Computed values

r2SCAN run on SRO (space group C222_1) finished: E_f = -2.02 eV atom⁻¹
r2SCAN run on W3VC4 (space group Cmm2) finished: E_f = -0.22 eV atom⁻¹